Simulation summary

| compound | space group | functional | net moment [μB per atom] |
|---|---|---|---|
| RbInS2 | I4/mcm | r²SCAN+rVV10 | 0.00 |
| Ba3SiO | R-3c | HSE06 | 0.00 |
| ordered BeTe₀.₂₅Se₀.₇₅ | #121 | HSEsol | 0.00 |
| gamma-PdCl₂ | - | rev-vdW-DF2 | 0.00 |
| KHg2InO4 | P-1 | r²SCAN | 0.00 |
| Sr₈Mn₂FeN₈ | #12 | r²SCAN | 0.00 |
| MgIn2Te4 | R-3m | r²SCAN+rVV10 | 0.00 |
| P₂S₁₆ | #8 | r²SCAN+D4 | 0.00 |
| KCuS | #62 | r²SCAN | 0.00 |
| ZrTaAs | #139 | r²SCAN | 0.00 |
| TaNCl₂ | #11 | r²SCAN+rVV10 | 0.00 |
| ordered In₀.₇₅Ga₀.₂₅P | #121 | r²SCAN | 0.00 |